Computed values

r2SCAN+rVV10 predicts that amorphous Pb0.5Te0.5O1.5 (remark: a learned potential made the glass) has a phonon entropy at 300 K of 3.63 k_B per atom and a zero-point vibrational energy (ZPVE) of 51.6 meV/atom.
r²SCAN gives amorphous Fe0.78P0.12Ta0.1 (remark: a learned potential made the glass) a phonon entropy at 300 K of 3.58 k_B per atom and a zero-point vibrational energy (ZPVE) of 37.5 meV/atom.
r2SCAN+rVV10 predicts that amorphous Se0.55Ge0.25Sb0.14Te0.06 (remark: a learned potential made the glass) has a phonon entropy at 300 K of 5.06 k_B per atom and a zero-point vibrational energy (ZPVE) of 25.3 meV/atom.
r²SCAN predicts that amorphous Fe0.53Co0.33Y0.14 (remark: a learned potential made the glass) has a phonon entropy at 300 K of 3.84 k_B per atom and a zero-point vibrational energy (ZPVE) of 33.5 meV/atom.
r²SCAN predicts that amorphous Co84Nb16 (remark: a learned potential made the glass; some cells are partly ordered) has a phonon entropy at 300 K of 3.73 k_B per atom and a zero-point vibrational energy (ZPVE) of 34.6 meV/atom.
r2SCAN+rVV10 predicts that amorphous Hf45Zr37Sc18 oxide (remark: a learned potential made the glass) has a phonon entropy at 300 K of 2.31 k_B per atom and a zero-point vibrational energy (ZPVE) of 68.1 meV/atom.
r2SCAN+rVV10 gives amorphous Sb0.55Te0.26Ge0.1Se0.09 (remark: a learned potential made the glass) a phonon entropy at 300 K of 5.72 k_B per atom and a zero-point vibrational energy (ZPVE) of 19.2 meV/atom.
r2SCAN+rVV10 gives amorphous Al90Si10 oxynitride with 27% N (remark: a learned potential made the glass) a phonon entropy at 300 K of 1.50 k_B per atom and a zero-point vibrational energy (ZPVE) of 94.1 meV/atom.
r2SCAN+rVV10 predicts that amorphous hafnium aluminum strontium oxynitride (Al/(Hf+Al+Sr) = 0.23, Sr/(Hf+Al+Sr) = 0.23, N/(N+O) = 0.5) (remark: a learned potential made the glass) has a phonon entropy at 300 K of 2.50 k_B per atom and a zero-point vibrational energy (ZPVE) of 68.7 meV/atom.
r2SCAN+rVV10 gives amorphous silicon magnesium oxynitride (Mg/(Si+Mg) = 0.36, N/(N+O) = 0.29) (remark: a learned potential made the glass) a phonon entropy at 300 K of 1.61 k_B per atom and a zero-point vibrational energy (ZPVE) of 97.0 meV/atom.
r2SCAN+rVV10 gives amorphous silicon-hydrogen (55 at.% Si and 45 at.% H, ρ = 1.650 g/cm³) (remark: a learned potential made the glass) a phonon entropy at 300 K of 1.82 k_B per atom and a zero-point vibrational energy (ZPVE) of 126 meV/atom.
r2SCAN+rVV10 gives amorphous Hf0.63Y0.27Si0.1O1.86 (remark: a learned potential made the glass) a phonon entropy at 300 K of 2.41 k_B per atom and a zero-point vibrational energy (ZPVE) of 69.3 meV/atom.
r2SCAN+rVV10 predicts that amorphous Te0.76As0.16In0.08 (remark: a learned potential made the glass) has a phonon entropy at 300 K of 5.99 k_B per atom and a zero-point vibrational energy (ZPVE) of 18.1 meV/atom.
r²SCAN predicts that amorphous Mo72Ti16Si12 (remark: a learned potential made the glass) has a phonon entropy at 300 K of 3.72 k_B per atom and a zero-point vibrational energy (ZPVE) of 35.5 meV/atom.
r2SCAN+rVV10 gives amorphous In59Hf30Sn11 oxide (remark: a learned potential made the glass) a phonon entropy at 300 K of 2.62 k_B per atom and a zero-point vibrational energy (ZPVE) of 63.0 meV/atom.
r2SCAN+rVV10 gives amorphous Te0.66Ge0.21Sb0.13 (remark: a learned potential made the glass) a phonon entropy at 300 K of 5.85 k_B per atom and a zero-point vibrational energy (ZPVE) of 18.8 meV/atom.
r2SCAN+rVV10 predicts that amorphous Zr0.54Si0.35Hf0.11O2 (remark: a learned potential made the glass) has a phonon entropy at 300 K of 2.08 k_B per atom and a zero-point vibrational energy (ZPVE) of 80.7 meV/atom.
r2SCAN+rVV10 gives amorphous S0.55Ge0.45 (remark: a learned potential made the glass) a phonon entropy at 300 K of 3.92 k_B per atom and a zero-point vibrational energy (ZPVE) of 37.5 meV/atom.
r²SCAN gives amorphous Fe63Cr27B10 (remark: a learned potential made the glass) a phonon entropy at 300 K of 3.36 k_B per atom and a zero-point vibrational energy (ZPVE) of 41.6 meV/atom.
r2SCAN+rVV10 predicts that amorphous Ta0.52Ti0.21Ge0.2Nb0.07O2.29 (remark: a learned potential made the glass) has a phonon entropy at 300 K of 2.35 k_B per atom and a zero-point vibrational energy (ZPVE) of 74.0 meV/atom.
r2SCAN+rVV10 predicts that amorphous hafnium lanthanum silicon oxynitride (La/(Hf+La+Si) = 0.27, Si/(Hf+La+Si) = 0.17, N/(N+O) = 0.34) (remark: a learned potential made the glass) has a phonon entropy at 300 K of 2.51 k_B per atom and a zero-point vibrational energy (ZPVE) of 69.5 meV/atom.
r2SCAN+rVV10 predicts that amorphous Hf70Al22Zr8 oxynitride with 30% N (remark: a learned potential made the glass) has a phonon entropy at 300 K of 2.29 k_B per atom and a zero-point vibrational energy (ZPVE) of 72.2 meV/atom.
r2SCAN+rVV10 predicts that amorphous lanthanum silicon aluminum oxynitride (Si/(La+Si+Al) = 0.34, Al/(La+Si+Al) = 0.3, N/(N+O) = 0.15) (remark: a learned potential made the glass) has a phonon entropy at 300 K of 2.16 k_B per atom and a zero-point vibrational energy (ZPVE) of 82.5 meV/atom.
r2SCAN+rVV10 predicts that amorphous Si0.72B0.28O1.86 (remark: a learned potential made the glass; the cells have voids) has a phonon entropy at 300 K of 1.66 k_B per atom and a zero-point vibrational energy (ZPVE) of 112 meV/atom.
r2SCAN+rVV10 predicts that amorphous Hf52Sc48 oxynitride with 29% N (remark: a learned potential made the glass) has a phonon entropy at 300 K of 2.33 k_B per atom and a zero-point vibrational energy (ZPVE) of 68.1 meV/atom.
r2SCAN+rVV10 gives amorphous Pb0.42Ge0.25Bi0.21Nb0.12O1.54 (remark: a learned potential made the glass) a phonon entropy at 300 K of 3.32 k_B per atom and a zero-point vibrational energy (ZPVE) of 57.1 meV/atom.
r2SCAN+rVV10 predicts that amorphous Te0.62Se0.22Si0.09Ge0.07 (remark: a learned potential made the glass) has a phonon entropy at 300 K of 5.52 k_B per atom and a zero-point vibrational energy (ZPVE) of 23.8 meV/atom.
r2SCAN+rVV10 predicts that amorphous Si0.86Mg0.14O1.86 (remark: a learned potential made the glass) has a phonon entropy at 300 K of 1.73 k_B per atom and a zero-point vibrational energy (ZPVE) of 101 meV/atom.
r2SCAN+rVV10 predicts that SiO2-B2O3-P2O5 glass (19.1 mol% B2O3 and 12.5 mol% P2O5, balance SiO2) (remark: a learned potential made the glass) has a phonon entropy at 300 K of 1.65 k_B per atom and a zero-point vibrational energy (ZPVE) of 112 meV/atom.
r2SCAN+rVV10 predicts that amorphous Ti0.51W0.22Si0.15Nb0.12O2.28 (remark: a learned potential made the glass) has a phonon entropy at 300 K of 2.16 k_B per atom and a zero-point vibrational energy (ZPVE) of 78.7 meV/atom.
r2SCAN+rVV10 predicts that amorphous Ta83Bi17 oxide (remark: a learned potential made the glass) has a phonon entropy at 300 K of 2.60 k_B per atom and a zero-point vibrational energy (ZPVE) of 68.8 meV/atom.
r2SCAN+rVV10 gives amorphous La0.5Hf0.4Pb0.1O1.65 (remark: a learned potential made the glass) a phonon entropy at 300 K of 3.01 k_B per atom and a zero-point vibrational energy (ZPVE) of 55.1 meV/atom.